Computed values

With r2SCAN+U, we obtain for Vac_V⁰ in WVO4 (Cmmm, orthorhombic) (V-rich) a change in total magnetization of -5 μB.
With r2SCAN, we obtain for Ti6BTe2 (P-62m, hexagonal) a colour parameter L* of 78, a redness (a*) of 2, a yellowness (b*) of 6 and a chroma in the CIE L*a*b* colour space of 6.